Simulation summary

Al3NbMo4 (P4/mmm) (-1.5% biaxial strain in the (100) plane) was studied in PBEsol+DMFT, where its electronic specific heat coefficient equals 11.776 mJ/(mol K²). Ba14SrPt (Amm2) was studied in r²SCAN, where its hull distance equals 73 meV atom⁻¹, its E_coh equals 2.33 eV atom⁻¹, its density of states at the Fermi energy equals 0.98 per eV per atom, its unrenormalised electronic heat capacity coefficient equals 37.0 mJ/(mol K²), its ρ equals 3.76 g cm⁻³ and its SOC-corrected formation energy equals -0.075 eV atom⁻¹. Within r²SCAN, Zn2In2Ga (P4/mbm) is found to have a hull distance of 113 meV atom⁻¹, an E_coh of 2.01 eV atom⁻¹, a density of states at the Fermi energy of 0.39 per eV per atom, an unrenormalised electronic heat capacity coefficient of 4.55 mJ/(mol K²) and a ρ of 7.06 g cm⁻³. Within r²SCAN, Ba3Rh2ZrO9 (P6_3/mmc) is found to have a hull distance of 0.0 meV atom⁻¹, an E_coh of 5.68 eV atom⁻¹, a density of states at the Fermi energy of 0.26 per eV per atom, an unrenormalised electronic heat capacity coefficient of 9.2 mJ/(mol K²) and a ρ of 6.77 g cm⁻³. Within PBEsol+DMFT, RuOCl2 (Immm) (pressure: 2 GPa) is found to have an electronic specific heat coefficient of 2.916 mJ/(mol K²). La2YZrAs4 (P2/m) was studied in r²SCAN+rVV10, where its hull distance equals 23 meV atom⁻¹, its E_coh equals 5.57 eV atom⁻¹, its density of states at the Fermi energy equals 0.25 per eV per atom, its unrenormalised electronic heat capacity coefficient equals 4.64 mJ/(mol K²) and its ρ equals 6.20 g cm⁻³. Within r²SCAN+rVV10, stannite Cu2MnGeTe4 is found to have a vibrational entropy at 50 K of 55.2 J/(mol K), a vibrational entropy at 100 K of 135.2 J/(mol K), a vibrational entropy at 200 K of 252.0 J/(mol K), a vibrational entropy at 298 K of 326.4 J/(mol K), a vibrational entropy at 600 K of 463.2 J/(mol K) and a vibrational entropy at 1000 K of 564.8 J/(mol K). the TaMo2B2(100) surface (P4/mbm) (thickness t = 6.1 Å) was studied in PBEsol+DMFT, where its electronic specific heat coefficient equals 12.205 mJ/(mol K²). AgNi2S4 (Fd-3m) was studied in r²SCAN, where its hull distance equals 58 meV atom⁻¹, its E_coh equals 3.75 eV atom⁻¹, its density of states at the Fermi energy equals 0.38 per eV per atom, its unrenormalised electronic heat capacity coefficient equals 6.23 mJ/(mol K²) and its ρ equals 4.93 g cm⁻³. Sc3Ga4 (I4/mmm) was studied in r²SCAN, where its hull distance equals 56 meV atom⁻¹, its E_coh equals 3.96 eV atom⁻¹, its density of states at the Fermi energy equals 0.60 per eV per atom, its unrenormalised electronic heat capacity coefficient equals 9.87 mJ/(mol K²) and its ρ equals 5.15 g cm⁻³. AuAlCr4S8 (F-43m) was studied in r²SCAN, where its vibrational entropy at 50 K equals 29 J/(mol K), its vibrational entropy at 100 K equals 92 J/(mol K), its vibrational entropy at 200 K equals 237 J/(mol K), its vibrational entropy at 298 K equals 350 J/(mol K), its vibrational entropy at 600 K equals 577 J/(mol K) and its vibrational entropy at 1000 K equals 750 J/(mol K). V2GaN (R3m) was studied in r²SCAN, where its hull distance equals 21 meV atom⁻¹, its E_coh equals 5.09 eV atom⁻¹, its density of states at the Fermi energy equals 0.62 per eV per atom, its unrenormalised electronic heat capacity coefficient equals 5.84 mJ/(mol K²) and its ρ equals 6.70 g cm⁻³. YNiAs (P-6m2) was studied in r²SCAN, where its hull distance equals 44 meV atom⁻¹, its E_coh equals 5.05 eV atom⁻¹, its density of states at the Fermi energy equals 0.48 per eV per atom, its unrenormalised electronic heat capacity coefficient equals 3.39 mJ/(mol K²) and its ρ equals 6.75 g cm⁻³. NaCaP (P-62m) was studied in PET-OMAD-S (machine-learned potential), where its lowest Γ-point phonon frequency excluding acoustic modes (imaginary reported as negative) equals 129.4 cm^-1, its orientation-averaged linear thermal expansion coefficient αL(300 K) equals 21.68 ppm/°C, its linear thermal expansion coefficient perpendicular to the c axis at 300 K equals 24.76 ppm/°C, its linear thermal expansion coefficient parallel to the c axis at 300 K equals 15.53 ppm/°C, its Grüneisen γ(300 K) equals 1.611 and its Cp at 300 K equals 72.15 J/(mol K). Within r²SCAN, ZrNiCuGa (F-43m) is found to have a hull distance of 64 meV atom⁻¹, an E_coh of 4.72 eV atom⁻¹, a density of states at the Fermi energy of 0.36 per eV per atom, an unrenormalised electronic heat capacity coefficient of 3.36 mJ/(mol K²) and a ρ of 8.22 g cm⁻³. FeGaAl (P42/mmc) was studied in PBEsol+DMFT (remark: not the ground state), where its electronic specific heat coefficient equals 21.942 mJ/(mol K²).